First-principles data

## Sr2PbO3 (Immm)
MACE-MPA-0 (machine-learned potential) results
E_form: -2.1 eV per atom

## ordered Cd0.5Zn0.5Se (P-4m2)
PBEsol results
E_form: -0.6 eV per atom

## ordered Mg0.75Zn0.25O (Cm)
PBEsol results
E_form: -2.4 eV per atom

## MgVO(PO4)F2 (Aea2)
r²SCAN results
E_form: -2.8 eV per atom

## lutetium oxide (R-3c)
r²SCANh results
E_form: -3.8 eV per atom
measured: Lu2O3 (body-centred cubic, Ia-3): formation enthalpy = -448.9 kcal/mol (298.15 K)

## CuAu-ordered Ga0.5In0.5P (P-4m2)
MS2 results
E_form: -0.3 eV per atom

## ZrSeS2 (Pm)
r²SCAN+rVV10 results
E_form: -1.4 eV per atom

## NaP3 (R-3m)
r²SCAN results
remark: doubtful: it includes the strain energy of another functional's geometry
E_form: 0.2 eV per atom